DFT results

OsGe2 (space group C2/m) by HSE06 with spin–orbit coupling -> undoped Seebeck coefficient along the best-conducting direction at 300 K 317 uV/K, undoped Seebeck coefficient along the best-conducting direction at 600 K 211 uV/K, undoped Seebeck coefficient along the best-conducting direction at 900 K 177 uV/K, undoped Seebeck coefficient along the second-best conducting direction at 300 K -44 uV/K, undoped Seebeck coefficient along the second-best conducting direction at 600 K -58 uV/K, undoped Seebeck coefficient along the second-best conducting direction at 900 K -72 uV/K